Calculated properties

When Al 2p core electrons in monoclinic AlNbO4 (reference: aluminium, in space group 225) is calculated with r2SCAN, the EB measured from E_VBM is 71.60 eV, the XPS binding energy shift is -1.10 eV, the initial-state contribution to the binding energy shift is -3.28 eV and the screening contribution to ΔEB is 2.18 eV.